Simulation summary

| Crystal | Space group | Case | Method | Result |
|---|---|---|---|---|
| TiSi4C5 | I-4m2 | - | PBEsol | frequency of the lowest Γ-point optical mode (negative values denote imaginary frequencies) 149.6 cm⁻¹ |
| VNb2CN2 | Cm | - | PBEsol | frequency of the lowest Γ-point optical mode (negative values denote imaginary frequencies) 216.2 cm⁻¹; λ 0.311; electron mean free path at 300 K 5.360 nm |
| AlIn3Sb2As2 | C2 | P = 1.5 GPa | r²SCAN | frequency of the lowest Γ-point optical mode (negative values denote imaginary frequencies) 49.26 cm⁻¹ |
| ordered SrS0.5Te0.5 | P4/mmm | constrained to the Ba2STe lattice | SG4 | frequency of the lowest Γ-point optical mode (negative values denote imaginary frequencies) -54.37 cm⁻¹ |
| AlZn2 | Cmmm | constrained to the Ag2Al lattice | PET-MAD-S 1.6 (machine-learned potential) | frequency of the lowest Γ-point optical mode (negative values denote imaginary frequencies) 31.98 cm⁻¹ |
| ordered ReS1.25Se0.75 | P3m1 | constrained to the W4S5Se3 lattice | rVV10 | frequency of the lowest Γ-point optical mode (negative values denote imaginary frequencies) 13.36 cm⁻¹ |
| TaSr2O4 | I4/mmm | P = 2 GPa | r²SCAN | frequency of the lowest Γ-point optical mode (negative values denote imaginary frequencies) 100.9 cm⁻¹ |
| SnZn2SiP4 | I-4 | - | PBEsol | frequency of the lowest Γ-point optical mode (negative values denote imaginary frequencies) 89.47 cm⁻¹; relative permittivity εr (electronic contribution, averaged over directions) 11.57; average lattice thermal conductivity at 300 K 27.06 W/(m·K); κL perpendicular to c at 300 K 27.79 W/(m·K); κL along the c axis at 300 K 25.59 W/(m·K); direction-averaged lattice contribution to the thermal conductivity at 300 K with every element isotopically pure 29.33 W/(m·K) |